| Crystal | Space group | Functional | ω_upper/ω_lower of the lowest phonon gap (r2SCAN, 1 if none) | Zero-point energy E_ZP from r2SCAN phonons [meV per atom] | Lattice vibrational entropy (r2SCAN, T = 298 K) [J/(mol K)] | lab value |
|---|---|---|---|---|---|---|
| HfZr₅N₆ | C2/m | r2SCAN, harmonic | 1.96 | 60.8 | 241 | - |
| SiO₂ | P6₁ | r2SCAN, harmonic | 1.02 | 105.0 | 43.8 | SiO2 (alpha quartz, P3121): standard entropy 41.8 J/(mol K) |
| TaN | Pm | r2SCAN, harmonic | 1.73 | 72.6 | 35.2 | TaN (phase not stated): standard entropy 41.8 J/(mol K) (single crystal, 298 K) |
| CoSc3O6 | R-3 | r2SCAN, harmonic | 1 | 73.7 | 149 | - |
| SrSc₂O₄ | Fd3̄m | r2SCAN, harmonic | 1.04 | 61.2 | 137.2 | - |
| n = 3 Ruddlesden–Popper Sr₄Ti₃O₁₀ | - | r2SCAN, harmonic | 1.07 | 57.6 | 381 | - |
| In3GaSb4 | P-43m | r2SCAN+rVV10, harmonic | 1 | 23.1 | 338.4 | - |
| Sr₂Cu₂ZrSe₅ | C2/m | r2SCAN+rVV10, harmonic | 1 | 24.3 | 395 | - |